We ran r²SCAN+rVV10 on C4H14MoN2S4 (P-1, No. 2) and found that its energy above the ground-state hull is 60 meV atom⁻¹, its cohesive energy per atom is 3.96 eV/atom and its mass per unit volume is 1.80 g/cm³.
When BaPbMnS3 (Cmcm, No. 63) is calculated with r²SCAN+rVV10, the energy above the ground-state hull is 76 meV atom⁻¹, the cohesive energy per atom is 4.37 eV/atom, the mass per unit volume is 5.20 g/cm³ and the heat of formation with spin-orbit effects included is -1.321 eV/atom.
We ran r²SCAN+U on Li3Mn2O5 (P-1) and found that its energy above the ground-state hull is 30 meV atom⁻¹ and its mass per unit volume is 4.04 g/cm³.
We ran r²SCAN+rVV10 on C15H10BF2NO (P-1, No. 2) and found that its energy above the ground-state hull is 175 meV atom⁻¹, its cohesive energy per atom is 5.53 eV/atom and its mass per unit volume is 1.64 g/cm³.
We ran r²SCAN+rVV10 on IO2F (iodyl fluoride) (P2_12_12_1, No. 19) and found that its energy above the ground-state hull is 0.0 meV atom⁻¹, its cohesive energy per atom is 2.76 eV/atom, its mass per unit volume is 5.21 g/cm³ and its heat of formation with spin-orbit effects included is -0.730 eV/atom.
We ran DFT (r2SCAN) on Rb2LiPdF6 (I4/mmm, No. 139) and found that its energy above the ground-state hull is 13 meV atom⁻¹, its cohesive energy per atom is 3.75 eV/atom and its mass per unit volume is 4.63 g/cm³.
We ran r²SCAN+U on ZnMnF5 (C2/c, No. 15) and found that its energy above the ground-state hull is 34 meV atom⁻¹ and its mass per unit volume is 4.04 g/cm³.
When MgFeCr4O8 (Cm, No. 8) is calculated with r²SCAN+U, the energy above the ground-state hull is 2 meV atom⁻¹ and the mass per unit volume is 4.71 g/cm³.